First-principles data

Na₂LiCuO₂ (space group No. 136) by r²SCAN -> electric field gradient Vzz at O 4.59 ×10²¹ V/m², asymmetry parameter of the electric field gradient at O 0.21, abs(CQ) for O 2.84 MHz, highest nuclear quadrupole resonance frequency of oxygen 0.845 MHz
Sc8Fe2InGa5 (space group I4/mmm) by GGA-PBEsol -> electronic DOS in a window of about ±0.4 eV centered on the Fermi energy 0.519 states/eV per atom, G_Hill 52.49 GPa, VRH Young's modulus 132.7 GPa, highest zone-center phonon frequency of the computed cell 313.0 cm^-1, enthalpy of mixing ΔH_mix from the P4/mmm end members Sc₄FeGa₃ and Sc₄FeIn₃ 7.550 meV/atom, Poisson's ratio from the Hill-averaged bulk and shear moduli 0.264
Mg₅CdS₆ (space group No. 12), calculated at 300 K by r²SCAN -> phonon frequency below which 50% of the heat is carried for a grain size of 100 nm 140 cm^-1, phonon frequency below which 90% of the heat is carried for a grain size of 100 nm 258 cm^-1
SrAg₂GeS₄ (space group No. 23), holes in the valence band by HSE06 + SOC -> peak relaxation-time-normalized power factor at 300 K 3.0 ×10¹⁰ W/(m K² s), peak relaxation-time-normalized power factor at 600 K 8.1 ×10¹⁰ W/(m K² s), peak relaxation-time-normalized power factor at 900 K 14 ×10¹⁰ W/(m K² s)
CaBi2O5 (space group Cmcm), holes by r²SCAN + SOC (remark: The undoped crystal's own electrons and holes change the coefficient by 10 μV/K or more up to 10²¹ per cm³ at 300 K, up to 10²¹ at 600 K and up to 10²¹ at 900 K, and the second set's often at heavier doping and lower temperature too. Those values, of which some even have their sign reversed, hang on the overlap, and on giving electrons and holes the same relaxation time. r2SCAN can close a real gap. HSE06 gives these bands no gap) -> Seebeck coefficient S at T = 600 K and doping concentration 1e+18 cm⁻³ -5 uV/K, Seebeck coefficient S at T = 600 K and doping concentration 1e+19 cm⁻³ -5 uV/K, Seebeck coefficient S at T = 600 K and doping concentration 1e+20 cm⁻³ -5 uV/K, Seebeck coefficient S at T = 600 K and doping concentration 1e+21 cm⁻³ -7 uV/K
Cd(OH)Cl (space group No. 186), holes in the valence band by HSE06 + SOC -> Seebeck coefficient S at T = 600 K and doping concentration 1e+18 cm⁻³ 840 uV/K, Seebeck coefficient S at T = 600 K and doping concentration 1e+19 cm⁻³ 642 uV/K, Seebeck coefficient S at T = 600 K and doping concentration 1e+20 cm⁻³ 443 uV/K, Seebeck coefficient S at T = 600 K and doping concentration 1e+21 cm⁻³ 245 uV/K
GaAl4Sb5 (space group Imm2), Ga vacancy by r²SCAN+rVV10 with HSE06 band edges (remark: further charges may be stable) -> number of unpaired electrons in the +1 charge state 0.00, number of unpaired electrons in the -1 charge state 2, number of unpaired electrons in the -2 charge state 1, number of unpaired electrons in the -3 charge state 0.00
low-cristobalite AlPO₄ (space group No. 20) by r²SCAN -> lattice vibrational free energy at 50 K 102 meV/atom, lattice vibrational free energy at 100 K 100 meV/atom, lattice vibrational free energy at 200 K 93 meV/atom, lattice vibrational free energy at 298 K 80 meV/atom, lattice vibrational free energy at 600 K 10 meV/atom, lattice vibrational free energy at 1000 K -132 meV/atom
GaPAs (As content 37.5%) (space group No. 186), statistically disordered mixed crystal by HSE06 -> calculated E_gap with SO coupling 1.81 eV
Zr₃Ni₂IrAl₃ (space group No. 189) by r²SCAN -> abs(CQ) for Ni 22.9 MHz, highest nuclear quadrupole resonance frequency of nickel 11.5 MHz, electric field gradient Vzz at Al 0.21 ×10²¹ V/m², asymmetry parameter of the electric field gradient at Al 0.94, abs(CQ) for Al 0.745 MHz, highest nuclear quadrupole resonance frequency of aluminum 0.199 MHz
Y₃Cu₃Sb₄ (space group No. 220), point defect Cu_{Y} by HSE06 (remark: further charges may be stable) -> (0/−) acceptor level above the valence band 0.01 eV, (0/−) acceptor level below the conduction band 0.61 eV, (−/2−) double acceptor level above the valence band 0.05 eV, (−/2−) double acceptor level below the conduction band 0.57 eV
Ca4Ru6O19 (space group I23) by r²SCAN and HSE06 -> wavenumber of the highest-lying longitudinal polar phonon 708 cm^-1
MgZrAuPd (space group No. 216) by r²SCAN (remark: without LO-TO splitting) -> top zone-centre optical mode 249 cm^-1
Hf₂TaMo₃ (space group No. 99) by GGA-PBEsol -> product of resistivity and electron mean free path in the ab plane 6.004 10⁻¹⁶ Ω m², c-axis resistivity–mean free path product 17.78 10⁻¹⁶ Ω m², Poisson's ratio from the Hill-averaged bulk and shear moduli 0.365, polycrystalline longitudinal sound velocity 4.451 km/s, polycrystalline transverse sound velocity 2.054 km/s, Debye temperature from elastic constants 266.2 K
Cu₄GaTe₅ (space group No. 160) by r²SCAN+rVV10 (remark: metallic, and in good metals electrons carry most of the heat) -> Pugh ratio (K/G) 5.35, speed of longitudinal sound waves 3.49 km/s, shear wave velocity 1.35 km/s, mean sound velocity vm 1.53 km/s, characteristic Debye temperature Θ 155 K, minimum lattice thermal conductivity 0.40 W/m-K
CrNi2Pd9 (space group P4/mmm) by r²SCAN + SOC -> MAE density -0.56 MJ/m³, magnetic anisotropy energy (MAE) -0.20 meV per magnetic atom
CuAuCdSiTe4 (space group I-4) by N12 -> incompressibility 51 GPa
HgMoO₄ (space group No. 15), holes in the valence band by r²SCAN + SOC -> Seebeck coefficient S at T = 600 K and doping concentration 1e+18 cm⁻³ 730 uV/K, Seebeck coefficient S at T = 600 K and doping concentration 1e+19 cm⁻³ 532 uV/K, Seebeck coefficient S at T = 600 K and doping concentration 1e+20 cm⁻³ 336 uV/K, Seebeck coefficient S at T = 600 K and doping concentration 1e+21 cm⁻³ 153 uV/K
ScAg₃In (space group No. 63) by r²SCAN -> unscreened intraband plasma energy 3.96 eV, minimum unscreened plasma energy over polarizations 2.62 eV, energy of the lowest plasmon mode 10.31 eV, −Re(ε)/Im(ε) at a wavelength of 633 nm 0.28, opaque-surface solar absorptance α_sol 42 %, visible light transmittance of a 10 nm film 29 %
CsBePuS₃ (space group No. 11) by r²SCAN+rVV10 -> μ_0M_s 0.35 T
AcAlNpO6 (space group P312), 237Np Mössbauer spectrum by r²SCAN -> Np Mössbauer shift δ (w.r.t. NpAl₂) -62 mm/s
Ba₄TiO₆ (space group No. 167) by an optimally tuned hybrid (PBE-based) -> tuned fraction of short-range exact exchange 21.7 %, spatial spread of the Wannier orbital on which the hybrid functional is tuned 1.76 Å²
CaRuGe₂ (space group No. 11) by r²SCAN -> G 34.4 GPa, modulus of elasticity 92.2 GPa, transverse contraction ratio 0.34, mass density 6.01 g/cc, incompressibility K 94.7 GPa, AU 0.88
CaZn (space group Cmcm), +1.2% shear strain between [100] and [010] by r²SCAN -> average nearest-neighbor distance 2.849 Å, shortest Ca nearest-neighbour distance 3.100 Å, maximum first-shell bond length around calcium 3.294 Å